Simulation summary

With r2SCAN+U, we obtain for strontium cerium oxide (Sr2CeO4) [Pbam] a volume of the unit cell of 228.9 Å³ and a number of atoms in the cell of 14.

With r2SCAN meta-GGA, we obtain for the Mo-Ag compound Mo4Ag [I4/m] a unit cell volume of 159.7 Å³ and a number of atoms in the cell of 10.

With r2SCAN+SOC, we obtain for ordered Mg0.25Zn0.75Te [Amm2] a unit cell volume (16 atoms) of 477.9 Å³.

Calculations on NaCuC2 [P4/mmm] with mBEEF yield a unit cell volume of 69.45 Å³, a number of atoms in the cell of 4 and a volume per atom of 17.36 Å³.